DFT results

Be2 Ge1 La2 Si1 (Imm2) was studied in r2SCAN, where its unit-cell volume equals 247.7 Å³ and its number of formula units Z equals 2.
Within optPBE-vdW, Fe3 Zn1 (Immm) is found to have a unit-cell volume (Z = 2) of 97.37 Å³.
As1 Mo6 Sn1 (Pm-3) was studied in PET-OMAD-S (machine-learned potential), where its unit-cell volume equals 124.1 Å³ and its number of formula units Z equals 1.
Au1 Bi2 Ca1 (P4/nmm) was studied in PBEsol, where its unit-cell volume (Z = 2) equals 207.0 Å³.
Within r2SCAN+D3(BJ), S3 Se1 Sn2 (Pm) is found to have a unit-cell volume (6 atoms) of 143.0 Å³.
In4Bi3Sb (P-43m) was studied in r2SCAN+rVV10, where its unit-cell volume equals 296.2 Å³, its number of atoms in the cell equals 8 and its volume per atom equals 37.02 Å³.
LiGaGe (P63mc) was studied in AM05, where its unit-cell volume equals 103.0 Å³, its number of atoms in the cell equals 6 and its volume per atom equals 17.17 Å³.
Zn2Cd6S3Se5 (Cm) was studied in PET-OMat-S (machine-learned potential), where its unit-cell volume equals 860.5 Å³, its number of atoms in the cell equals 32 and its volume per atom equals 26.89 Å³.